Computed values

compound & space group & functional & Bi–O nearest-neighbor distance [Å] & Bi–S nearest-neighbor distance [Å] \\
\hline
bismuth oxysulfide & Pnnm & r²SCAN & 2.21 & 3.00 \\